First-principles data

compound & method & remark & result \\
\hline
InGaAs$_{2}$(110) contacted by Ru$_{2}$Si & r2SCAN with HSE06 band edges & this method failed a lab check: a barrier's change between two contacts on one III–V crystal; this method failed a lab check: a barrier's change between two nitrides or other such compounds on Si or Ge & φ$_{Bn}$ -0.28 eV; φ$_{Bp}$ 0.80 eV \\
hexagonal WN(0001) deposited on orthorhombic YScO$_{3}$(110) & r2SCAN+rVV10 with HSE06 band edges & this method failed a lab check: a barrier's change between two metals on one substrate & φ$_{Bn}$ 2.48 eV; φ$_{Bp}$ 3.82 eV \\
cubic RuAl(100) deposited on orthorhombic Sb$_{2}$Se$_{3}$(100) & r2SCAN+rVV10 with HSE06 band edges & this method failed a lab check: a barrier's change between two metals on one substrate & φ$_{Bn}$ 0.36 eV; φ$_{Bp}$ 0.98 eV \\
Pm-3m TiRu(110) on P3221 SiO2(10-10) & r2SCAN+rVV10 with HSE06 band edges & this method failed a lab check: a barrier's change between two metals on one substrate & φ$_{Bn}$ 3.17 eV; φ$_{Bp}$ 4.69 eV \\
AlGaAs$_{2}$(001) contacted by ScAs & r2SCAN with HSE06 band edges & this method failed a lab check: a barrier's change between two contacts on one III–V crystal; this method failed a lab check: a barrier's change between two nitrides or other such compounds on Si or Ge & φ$_{Bn}$ 1.32 eV; φ$_{Bp}$ 0.42 eV \\
VB on InGaAs2(001) & r2SCAN with HSE06 band edges & this method failed its lab check & φ$_{Bn}$ 0.01 eV; φ$_{Bp}$ 0.51 eV \\
hexagonal Hf(0001) deposited on trigonal CaMg$_{2}$Bi$_{2}$(0001) & r2SCAN+rVV10 with HSE06 band edges & this method failed a lab check: a barrier's change between two metals on one substrate & φ$_{Bn}$ 0.42 eV \\
Mo(100) contact to MoTe$_{2}$ monolayer & r2SCAN+rVV10 with HSE06 band edges & the sheet didn't stay whole; this method failed a lab check: a barrier's change between two contacts, against spectra & φ$_{Bn}$ 0.92 eV; φ$_{Bp}$ 0.456 eV \\
Hf5Ga3 on Ga2AsSb(110) & r2SCAN with HSE06 band edges & this method failed its lab check & φ$_{Bn}$ -0.04 eV; φ$_{Bp}$ 0.45 eV \\
a-B$_{0.7}$Ge$_{0.3}$O$_{1.65}$/4H-SiC gate stack & r2SCAN with hybrid band edges & a learned potential made the glass; this method failed a lab check: barrier for electrons & ΔE$_{c}$ (B$_{0.7}$Ge$_{0.3}$O$_{1.65}$ relative to 4H-SiC) 2.47 eV \\
NbN on Cd2SeTe(110) & r2SCAN with HSE06 band edges & this method failed a lab check: a barrier's change between two contacts on one III–V crystal; this method failed a lab check: a barrier's change between two nitrides or other such compounds on Si or Ge & φ$_{Bn}$ -0.02 eV; φ$_{Bp}$ 1.11 eV \\
cubic ScPd$_{3}$(110) deposited on monoclinic MgV$_{2}$O$_{6}$(001) & r2SCAN+rVV10 with HSE06 band edges & this method failed a lab check: a barrier's change between two metals on one substrate & φ$_{Bn}$ 0.554 eV; φ$_{Bp}$ 3.43 eV \\
cubic Cr(100) deposited on tetragonal PbClF(001) & r2SCAN+rVV10 with HSE06 band edges & this method failed a lab check: a barrier's change between two metals on one substrate & φ$_{Bn}$ -0.146 eV; φ$_{Bp}$ 4.43 eV \\
orthorhombic CrB(010) deposited on cubic MgO(100) & r2SCAN+rVV10 with HSE06 band edges & this method failed a lab check: a barrier's change between two metals on one substrate & φ$_{Bn}$ 2.46 eV; φ$_{Bp}$ 4.24 eV \\
PdGa5 on Ge(110) & r2SCAN with HSE06 band edges & this method failed its lab check & φ$_{Bn}$ 0.72 eV; φ$_{Bp}$ -0.06 eV \\
AlGaN$_{2}$(000-1) contacted by PtSn & r2SCAN with HSE06 band edges & this method failed its lab check & φ$_{Bn}$ 2.55 eV; φ$_{Bp}$ 1.64 eV \\
Si(111) contacted by AgZn & r2SCAN with HSE06 band edges & this method failed its lab check & φ$_{Bn}$ 0.73 eV; φ$_{Bp}$ 0.39 eV \\
Ge(111) contacted by ZrCu$_{5}$ & r2SCAN with HSE06 band edges & this method failed its lab check & φ$_{Bn}$ 0.30 eV; φ$_{Bp}$ 0.35 eV \\
Tl on InAs(001) & r2SCAN with HSE06 band edges & this method failed a lab check: a barrier's change between two contacts on one III–V crystal; this method failed a lab check: a barrier's change between two nitrides or other such compounds on Si or Ge & φ$_{Bn}$ -0.182 eV; φ$_{Bp}$ 0.431 eV \\
orthorhombic Co$_{2}$Si(100) deposited on tetragonal NiSi$_{3}$P$_{4}$(100) & r2SCAN+rVV10 with HSE06 band edges & this method failed a lab check: a barrier's change between two metals on one substrate & φ$_{Bn}$ 0.35 eV; φ$_{Bp}$ 0.57 eV \\
TaRu on InAlAs2(001) & r2SCAN with HSE06 band edges & this method failed its lab check & φ$_{Bn}$ 0.74 eV; φ$_{Bp}$ 0.62 eV \\
In$_{2}$AsP(001) contacted by Ta$_{3}$Sb & r2SCAN with HSE06 band edges & this method failed its lab check & φ$_{Bn}$ 0.04 eV; φ$_{Bp}$ 0.71 eV \\
cubic Rh(111) deposited on monoclinic Lu$_{2}$SiO$_{5}$(11-1) & r2SCAN+rVV10 with HSE06 band edges & this method failed a lab check: a barrier's change between two metals on one substrate & φ$_{Bn}$ 2.92 eV; φ$_{Bp}$ 3.60 eV \\
NbC on InAlAs2(110) & r2SCAN with HSE06 band edges & this method failed a lab check: a barrier's change between two contacts on one III–V crystal; this method failed a lab check: a barrier's change between two nitrides or other such compounds on Si or Ge & φ$_{Bn}$ 0.15 eV; φ$_{Bp}$ 1.21 eV \\
cubic ScAl$_{3}$(110) deposited on monoclinic MgMoO$_{4}$(110) & r2SCAN+rVV10 with HSE06 band edges & this method failed a lab check: a barrier's change between two metals on one substrate & φ$_{Bn}$ 0.80 eV; φ$_{Bp}$ 4.31 eV \\
hexagonal Ru(10-10) deposited on orthorhombic MoO$_{3}$(100) & r2SCAN+rVV10 with HSE06 band edges & this method failed a lab check: a barrier's change between two metals on one substrate & φ$_{Bn}$ 0.232 eV; φ$_{Bp}$ 2.97 eV \\
monoclinic CuAl(11-2) deposited on cubic ZrO$_{2}$(110) & r2SCAN+rVV10 with HSE06 band edges & this method failed a lab check: a barrier's change between two metals on one substrate & φ$_{Bn}$ 0.36 eV; φ$_{Bp}$ 4.64 eV \\
BeTe(001) contacted by Ag & r2SCAN with HSE06 band edges & this method failed a lab check: a barrier's change between two contacts on one III–V crystal; this method failed a lab check: a barrier's change between two nitrides or other such compounds on Si or Ge & φ$_{Bn}$ 1.95 eV; φ$_{Bp}$ 0.46 eV \\
F-terminated diamond(100) contacted by RhGa & r2SCAN with HSE06 band edges & this method failed its lab check & φ$_{Bn}$ 1.89 eV; φ$_{Bp}$ 3.41 eV \\
AlGaN$_{2}$(0001) contacted by PtSn$_{4}$ & r2SCAN with HSE06 band edges & this method failed its lab check & φ$_{Bn}$ 1.73 eV; φ$_{Bp}$ 2.46 eV \\
AlN(000-1) contacted by ScIr & r2SCAN with HSE06 band edges & this method failed its lab check & φ$_{Bn}$ 2.67 eV; φ$_{Bp}$ 2.94 eV \\
Y(0001)/rock salt-type NaCl(110) interface & r2SCAN+rVV10 with HSE06 band edges & - & φ$_{Bn}$ 1.24 eV \\